Computed values

* InZn2Sn in Fm-3m: WC volume of the unit cell 329.5 Å³, number of formula units Z 4
* molybdenum diboride in P6_3/mmc: PET-OMat-S (machine-learned potential) volume of the unit cell (12 atoms) 110.4 Å³
* Fe3Ni5 in Cmmm: PBEsol volume of the unit cell (Z = 2) 171.1 Å³
* GdAgGe in P-62m: r2SCAN+D4 volume of the unit cell (Z = 3) 187.8 Å³
* TlAuF6 in R-3m: HSE06 volume of the unit cell (hexagonal axes) 426.5 Å³, number of atoms in the cell 24
* hexagonal lanthanum oxide: r2SCAN volume of the unit cell 82.17 Å³, number of formula units Z 1
* Ti7Zn in I4/mmm: r2SCAN volume of the unit cell (16 atoms) 269.1 Å³
* Sc5CS4 in I4/m: r2SCAN volume of the unit cell (Z = 2) 336.6 Å³
* LiLaYC3O9F in P3m1: vdW-DF2 volume of the unit cell 189.7 Å³, number of atoms in the cell 16
* SrAgGeTaO6 in P4/nmm: HSE06 volume of the unit cell (Z = 2) 231.2 Å³
* Cu2Si in Immm: r2SCAN volume of the unit cell (6 atoms) 71.58 Å³
* FeSi in P21/c: r2SCAN volume of the unit cell (Z = 8) 173.4 Å³